First-principles data

RPA@r2SCAN run on cubic GaB₃N₄ [P4̄3m] finished: mixing enthalpy with respect to F4̄3m BN and F4̄3m GaN = 353.4 meV/atom